tetragonal Co$_{19}$NiAl$_{15}$ (I4, tetragonal) (double counting: fixed, bands: pbesol, kelvin: 600) was studied in PBEsol+DMFT at 600 K with a fixed double counting, where its percentage of magnetic-ion-derived states at the poorer edge of the DMFT gap E$_g$, reported as 0 if E$_g$ is zero or set by a wide band equals 0.00 %.